Computed values

According to r2SCAN, hexagonal trisodium vanadate (P63mc, hexagonal) has a unit-cell volume of 235.7 Å³, a number of formula units Z of 2 and a volume per atom of 14.73 Å³.